Calculations on Co4Pt5In in P4/mmm with DFT-LDA (remark: another spin order may be lower) yield a magnetic moment of 8.59 μB per formula unit.